Calculated properties

With r2SCAN+rVV10, we obtain for AgInO₂(011̄2) deposited on NaI(100) a work of separation of 0.48 J/m², a shortest interfacial contact distance of 2.40 angstrom and an interfacial dipole shift of 0.26 eV.
With r2SCAN+rVV10, we obtain for Cu₂GeSe₃(010) deposited on Si(110) a work of separation of 2.21 J/m², a shortest interfacial contact distance of 2.23 angstrom and an interfacial dipole shift of 0.0685 eV.
With r2SCAN+rVV10, we obtain for the Ni(001)–Zr-terminated orthorhombic perovskite-structured SrZrO₃(101) interface (remark: this method failed a lab check: a work of adhesion's change between two substrates) a work of separation of 1.64 J/m², an adhesion energy W_ad (capped at twice the metal's surface energy) of 1.64 J/m² and a contact angle (CA) of 116 °.
With r2SCAN+rVV10, we obtain for Be₂C(111) deposited on RbLuS₂(0001) a work of separation of 0.201 J/m², a shortest interfacial contact distance of 3.36 angstrom and an interfacial dipole shift of 0.419 eV.